First-principles data

| Crystal | Symmetry | Functional | Remark | Result |
|---|---|---|---|---|
| Zn₂FeTa₂O₈ | C2/c | r2SCAN+U+rVV10 | the magnetic order is undecided | magnetic moment 4.00 μB per formula unit |
| Si₅C₅H₂ | P3m1 | r2SCAN+rVV10 | - | net moment 0.00 μB/formula unit |
| Al₂VO₄ | P4₁22 | r2SCAN meta-GGA | - | magnetic moment 0.00 μB per formula unit |
| Y₂NiGe | P2₁/m | r2SCAN meta-GGA | - | magnetic moment 0.00 μB per formula unit |